* Ag₂CuSbTe₄ in I4̄2m: r2SCAN+rVV10 N(EF) 0.32 per eV per atom
* Nb₄Co₂N in Fd3̄m: r²SCAN N(EF) 0.57 per eV per atom
* Ba₂AgAs₃ in Fmmm: r2SCAN+rVV10 N(EF) 0.28 per eV per atom
* Zr5C4N in Immm: r²SCAN N(EF) 0.16 per eV per atom
* Rh₃Se₂ in C2/c: r²SCAN N(EF) 0.65 per eV per atom
* CoSbTe in Pmn21: r²SCAN N(EF) 0.22 per eV per atom
* YFeRuGe₂ in I4̄m2: r²SCAN N(EF) 0.49 per eV per atom
* Pd₂Pt₃Al₃ in Immm: r²SCAN N(EF) 0.33 per eV per atom
* Pd4SnB in Cmc21: r²SCAN N(EF) 0.36 per eV per atom
* TiIrGe in Pnma: r²SCAN N(EF) 0.77 per eV per atom
* SrRh₂PdGa₄ in R3̄m: r²SCAN N(EF) 0.42 per eV per atom
* ZrTiZnAl in P4mm: r²SCAN N(EF) 0.58 per eV per atom
* Ce₂PmSm₃N₆ in C2/m: r²SCAN N(EF) 0.39 per eV per atom
* La2Pd5Ga4 in Fmmm: r²SCAN N(EF) 0.59 per eV per atom
* Pd8Ag2Bi in C2/m: r²SCAN N(EF) 0.44 per eV per atom
* Sr₃Pt₂Sn₄ in C2/m: r²SCAN N(EF) 0.25 per eV per atom